Calculated properties

TiNbCo2Al10 in I4/mmm / r2SCAN / unit cell volume: 422.5 Å³ / number of formula units Z: 2
HfSn2 in Cmcm / HISS / unit cell volume: 268.5 Å³ / number of formula units Z: 4